* Ga4 Sn1 Te7 (Pmn21, No. 31): r2SCAN+rVV10 calculated direct gap E_g^dir 1.14 eV, calculated electronic band gap E_g with SOC included 1.04 eV
* Cs2 Np1 Pd2 S4 (C2/m, No. 12): HSE06 hybrid DFT calculated E_gap 0.00 eV
* Ba2 O7 Ta2 (Cmcm, No. 63), substitutional hafnium on the tantalum site (HfTa): the study of a defect in HSE06 (with r2SCAN's lattice and size correction) donor level below the CBM (HSE06) 2.82 eV, HSE06 defect acceptor level above the VBM 1.66 eV, ionisation energy of the defect's deepest level with respect to the nearer band edge (HSE06) 1.66 eV
* MnSi contact to ZnO(0001): r2SCAN with HSE06 band edges (remark: this method failed its lab check) n-type Schottky barrier -0.54 eV, p-type Schottky barrier 3.04 eV
* La4 S1 Se2 Si1 (P2/m, No. 10): r2SCAN meta-GGA temperature coefficient of resistivity at 300 K 0.36 % per K, electrical resistivity at 77 K 4.4 micro-ohm cm, ρ_wire (8 nm, 300 K, best of three axes) 49 micro-ohm cm, current-weighted carrier mean free path ℓ (300 K) 8.5 nm, Drude relaxation time at 300 K 13 fs, carrier thermal conductivity at 300 K according to the Wiedemann–Franz law 28 W/mK
* Rh3 Sc2 Y1 (P4/mmm, No. 123): r2SCAN meta-GGA L* 73, a* value 4, CIE b* 19, metric chroma C*_ab 19
* Co8 Mg3 Zr1 (R3m, No. 160): r2SCAN meta-GGA cell volume per atom 13.4 Å³ per atom
* tellurantimony (antimony(III) telluride): vdW-DF-cx energy per unit area required to peel a layer from the bulk 25.3 meV Å⁻²
* Ti3Co2In (P4/mmm): r2SCAN meta-GGA (remark: metallic, and in good metals electrons carry most of the heat) bulk modulus divided by modulus of rigidity 1.82, longitudinal sound velocity 5.74 km s⁻¹, transverse speed of sound 3.23 km s⁻¹, average speed of sound 3.59 km s⁻¹, Debye characteristic temperature 432 K, κ_L,min 1.1 W/mK
* La2 P4 Sc1 Zr1 (P2/m, No. 10): r2SCAN meta-GGA C46 22.0 GPa
* LiDySe2 (R-3m): r2SCAN meta-GGA (remark: without LO-TO splitting) maximum zone-center phonon frequency (no LO-TO splitting) 249 cm⁻¹
* B2 Co5 Fe1 Zr2 (P4/mbm, No. 127): r2SCAN meta-GGA maximum magnetic moment on an individual atom 3.14 μ_B, saturation magnetisation μ_0M_s 0.72 T, modulus of the electron spin polarization P(E_F) 71 %, FM stabilisation energy against the most favourable competing order 27 meV per magnetic atom